## Pt2AgSn4 (R-3m)
r2SCAN results
unit cell volume (hexagonal axes, 21 atoms): 467.5 Å³

## intermetallic Ta₂MoFe (Fm3̄m)
r2SCAN results
conventional cell volume: 247.0 Å³
number of atoms in the cell: 16

## intermetallic Rb₂Au₃In (Pmma)
r2SCAN results
cell volume: 347.4 Å³
number of atoms in the cell: 12

## CsTl₂OCl (P4/mbm)
GAM results
unit cell volume: 334.9 Å³
number of formula units Z: 2
volume per atom: 33.49 Å³

## cesium scandium selenide CsScSe₄ (P4/nbm)
r²SCAN+rVV10 results
unit cell volume: 326.2 Å³
number of formula units Z: 2

## NaAuPb (Fmmm)
PET-OMat-S (machine-learned potential) results
unit cell volume: 613.6 Å³
number of atoms in the cell: 24

## cesium holmium zinc telluride CsHoZnTe₃ (Cmcm)
HSE06 results
cell volume: 886.3 Å³
number of formula units Z: 4

## FeW2O6 (P42/mnm)
r2SCAN results
unit-cell volume: 197.1 Å³
number of atoms in the cell: 18
volume per atom: 10.95 Å³

## C8H6Cl2LiN2O5 (P-1)
r²SCAN+rVV10 results
unit cell volume: 557.3 Å³
number of atoms in the cell: 48

## B31 RhGe
optB88-vdW results
volume of the unit cell: 124.6 Å³
number of formula units Z: 4
volume per atom: 15.58 Å³

## yttrium gallium germanide YGa₂Ge₂ (P3̄m1)
PBEsol results
cell volume: 102.9 Å³
number of formula units Z: 1

## indium gallium telluride InGaTe (I4₁md)
r2SCAN results
unit-cell volume (Z = 4): 394.8 Å³
volume per atom: 32.90 Å³

## NaCuIn2Se2Te2 (C2)
PBEsol results
volume of the unit cell (Z = 2): 474.9 Å³

## lutetium iron oxide LuFeO₃ (Fddd)
r²SCAN+U results
unit-cell volume (80 atoms): 1023 Å³

## cobalt silicide Co₃Si (Pnma)
r2SCAN results
cell volume V: 169.4 Å³
number of atoms in the cell: 16

## tungsten aluminum nitride WAlN₂ (P3m1)
HISS+SOC results
unit cell volume: 43.44 Å³
number of atoms in the cell: 4

## hafnium cobalt boride HfCo₂B₂ (I4/mmm)
r2SCAN results
cell volume V: 100.0 Å³
number of atoms in the cell: 10

## titanium indium lead nitride Ti₄InPbN₂ (P6̄m2)
PET-MAD-S 1.6 (machine-learned potential) results
cell volume V (8 atoms): 119.0 Å³
volume per atom: 14.87 Å³

## scandium manganese palladium germanide Sc₃Mn₂PdGe₃ (Amm2)
PBEsol results
remark: not the ground state
unit-cell volume (18 atoms): 288.2 Å³

## InGa₄P₃As₂ (R3m)
PET-OMAD-S (machine-learned potential) results
volume of the conventional unit cell (hexagonal axes): 664.4 Å³
number of formula units Z: 3
volume per atom: 22.15 Å³

## Ga₃B₃N₅As (Cm)
PBEsol results
unit cell volume (Z = 2): 267.5 Å³

## InAl4N5 (R-3m)
PBEsol results
conventional cell volume (hexagonal axes, 30 atoms): 273.9 Å³

## strontium technetium oxide Sr₂TcO₄ (I4/mmm)
PBEsol results
unit cell volume (Z = 2): 188.0 Å³
volume per atom: 13.43 Å³

## cesium tin tantalum sulfide CsSnTaS₅ (P1)
r²SCAN+rVV10 results
volume of the conventional unit cell: 441.6 Å³
number of formula units Z: 2